* KAu2O4 (space group I41/a): DFT (r2SCAN) bare plasma frequency ωpl 1.74 eV, √⟨v_F²⟩ 2.36 ×10⁵ m/s, product of electrical resistivity ρ and carrier mean free path λ 39.5 ×10⁻¹⁶ Ω m², minimum unscreened plasma frequency 1.44 eV, largest principal value of ωp 2.23 eV, resistivity × MFP along the best axis 25.0 ×10⁻¹⁶ Ω m²
* Sr4Ag2Zn (space group R-3m): DFT (r2SCAN) bare plasma frequency ωpl 3.20 eV, √⟨v_F²⟩ 4.05 ×10⁵ m/s, product of electrical resistivity ρ and carrier mean free path λ 21.1 ×10⁻¹⁶ Ω m², minimum unscreened plasma frequency 3.20 eV, largest principal value of ωp 3.21 eV, resistivity × MFP along the best axis 20.7 ×10⁻¹⁶ Ω m²
* FeRh9Zn2 (space group P4/mmm): DFT (r2SCAN) bare plasma frequency ωpl 4.94 eV, √⟨v_F²⟩ 3.56 ×10⁵ m/s, product of electrical resistivity ρ and carrier mean free path λ 8.29 ×10⁻¹⁶ Ω m², minimum unscreened plasma frequency 4.51 eV, largest principal value of ωp 5.14 eV, resistivity × MFP along the best axis 7.67 ×10⁻¹⁶ Ω m²
* Ca2Zn5Al3 (space group P-4m2): DFT (r2SCAN) bare plasma frequency ωpl 5.93 eV, √⟨v_F²⟩ 8.22 ×10⁵ m/s, product of electrical resistivity ρ and carrier mean free path λ 11.9 ×10⁻¹⁶ Ω m², minimum unscreened plasma frequency 5.50 eV, largest principal value of ωp 6.14 eV, resistivity × MFP along the best axis 10.9 ×10⁻¹⁶ Ω m²
* Ce4NbO10 (space group R-3m): r²SCAN+U bare plasma frequency ωpl 0.66 eV, √⟨v_F²⟩ 0.77 ×10⁵ m/s, product of electrical resistivity ρ and carrier mean free path λ 92.5 ×10⁻¹⁶ Ω m², minimum unscreened plasma frequency 0.05 eV, largest principal value of ωp 0.81 eV, resistivity × MFP along the best axis 61.9 ×10⁻¹⁶ Ω m²
* Sr5MgAg2 (space group I4/mcm): DFT (r2SCAN) bare plasma frequency ωpl 2.66 eV, √⟨v_F²⟩ 4.00 ×10⁵ m/s, product of electrical resistivity ρ and carrier mean free path λ 29.4 ×10⁻¹⁶ Ω m², minimum unscreened plasma frequency 2.29 eV, largest principal value of ωp 2.83 eV, resistivity × MFP along the best axis 26.3 ×10⁻¹⁶ Ω m²
* VRhAs (space group P-62m): DFT (r2SCAN) bare plasma frequency ωpl 0.33 eV, √⟨v_F²⟩ 0.84 ×10⁵ m/s, product of electrical resistivity ρ and carrier mean free path λ 401 ×10⁻¹⁶ Ω m², minimum unscreened plasma frequency 0.32 eV, largest principal value of ωp 0.34 eV, resistivity × MFP along the best axis 382 ×10⁻¹⁶ Ω m²
* Ni3AlSi (space group C2/m): DFT (r2SCAN) bare plasma frequency ωpl 4.54 eV, √⟨v_F²⟩ 4.56 ×10⁵ m/s, product of electrical resistivity ρ and carrier mean free path λ 11.6 ×10⁻¹⁶ Ω m², minimum unscreened plasma frequency 3.92 eV, largest principal value of ωp 5.14 eV, resistivity × MFP along the best axis 9.35 ×10⁻¹⁶ Ω m²